Simulation summary

Task: estimate the DFT-LDA result for Sr<sub>4</sub>SbTe<sub>2</sub>Cl (No. 139).
Answer: volume of the conventional unit cell (Z = 2) 533.8 Å³

Q: What does r2SCAN meta-GGA give for Mn5Al8 (I-43m)?
A: The volume of the conventional unit cell (Z = 4) is 738.4 Å³.

Q: What does DFT (PBEsol) give for Hg<sub>4</sub>CdTeSe<sub>4</sub> (No. 119)?
A: The volume of the conventional unit cell is 595.4 Å³ and the number of formula units Z is 2.

Task: estimate the HSE06 hybrid DFT result for La<sub>2</sub>ScAg<sub>3</sub> (No. 123).
Answer: volume of the conventional unit cell (Z = 1) 151.8 Å³

Q: What does PET-OMat-S (machine-learned potential) give for HfZr<sub>5</sub>FeAs<sub>2</sub> (No. 38)?
A: The volume of the conventional unit cell is 348.0 Å³, the number of formula units Z is 2 and the volume per atom is 19.33 Å³.

Task: estimate the r2SCAN meta-GGA result for AlTi<sub>9</sub>N<sub>12</sub> (No. 12).
Answer: volume of the conventional unit cell 439.1 Å³ and number of atoms in the cell 44

Q: What does DFT (PBE) give for Fe2O3 (R-3c)?
A: The volume of the conventional unit cell (hexagonal axes) is 264.1 Å³ and the number of formula units Z is 6.

Task: estimate the MACE-MPA-0 (machine-learned potential) result for Li<sub>2</sub>ScBiS<sub>4</sub> (No. 12).
Answer: volume of the conventional unit cell (Z = 2) 320.3 Å³

Task: estimate the r²SCAN0 result for SrPd7ClF15 (R3).
Answer: volume of the conventional unit cell (hexagonal axes) 968.4 Å³, number of atoms in the cell 72 and volume per atom 13.45 Å³

Q: What does rMS-RPBEl give for Ti<sub>2</sub>CO (No. 123)?
A: The volume of the conventional unit cell (Z = 1) is 40.04 Å³ and the volume per atom is 10.01 Å³.

Q: What does SevenNet-0+D3(BJ) (machine-learned potential) give for LuGaAl<sub>2</sub>O<sub>6</sub> (No. 12)?
A: The volume of the conventional unit cell is 228.9 Å³ and the number of formula units Z is 2.

Task: estimate the r²SCAN+rVV10 result for Cd11Zn4AuTe16 (I-42m).
Answer: volume of the conventional unit cell (Z = 2) 2081 Å³